Simulation summary

At the r2SCAN level, Ba2 In1 Zn6 (space group No. 164) shows a barium electric field gradient (Vzz) of -2.36 ×10²¹ V/m², an electric field gradient asymmetry η at the barium nucleus of 0.00, an absolute value of eQV_zz/h at the barium nucleus of 13.5 MHz, a maximum barium nuclear quadrupole resonance (NQR) frequency of 6.73 MHz, a zinc electric field gradient (Vzz) of -2.03 ×10²¹ V/m² and an electric field gradient asymmetry η at the zinc nucleus of 0.09.

At the r²SCAN with HSE06 band edges level, Si on the Ga site (SiGa) in Ga2 O8 Si2 Sr1 (space group No. 14) (4e site, x = 0.07, y = 0.69, z = 0.05, in the growth limit that most favours the defect) (remark: further charges may be stable) shows an E_f(q = +1, EF = E_VBM) of -3.96 eV, an E_f(q = 0, EF = E_VBM) of 1.57 eV and an E_f(q = -1, EF = E_VBM) of 8.45 eV.

At the r2SCAN level, TaNbRhCu (space group Pmmm) shows an atomic volume of 15 Å3/atom.

At the HSE12 level, C3 Ge1 Si1 (space group No. 8) (remark: doubtful: the cell and its end members may not have kept one structure) shows a mixing energy relative to Si2C3 and Ge2C3 in the C2/m structure of 5.399 meV per atom.

At the DD-RSH-CAM level, Al on Zn's site in HgZn3Te4 (space group Pmn21) (site 2a at 0 0.83 0.5) shows a transition level ε(+/-) measured from the VBM of 1.82 eV and a transition level ε(+/-) measured down from the CBM of 0.22 eV.

According to r2SCAN, C4 Hf3 Ta1 (space group No. 166) has a resistivity–mean free path product along the worst axis of 18.0 ×10⁻¹⁶ Ω m².

At the r²SCAN+rVV10 level, Al2 Cl8 Yb1 (space group No. 142) shows a calculated E_gap of 1.5 eV.

At the HSE06 + SOC level, mobile holes (h⁺) in Bi4 S5 Te1 (space group No. 12) shows a Seebeck coefficient α for a doping density of 1e+18/cm³ at 600 K of -79 μV K⁻¹, a Seebeck coefficient α for a doping density of 1e+19/cm³ at 600 K of 336 μV K⁻¹, a Seebeck coefficient α for a doping density of 1e+20/cm³ at 600 K of 222 μV K⁻¹ and a Seebeck coefficient α for a doping density of 1e+21/cm³ at 600 K of 76 μV K⁻¹.